{"compound": "CaPd2Al", "space_group": "P63/mmc", "method": "r²SCAN", "magnitude of CQ(Pd) [MHz]": 49.6, "highest NQR transition frequency for Pd [MHz]": 14.9, "EFG tensor eigenvalue Vzz for Al [×10²¹ V/m²]": 3.44, "ηQ(Al)": 0.00, "magnitude of CQ(Al) [MHz]": 12.2, "highest NQR transition frequency for Al [MHz]": 3.65}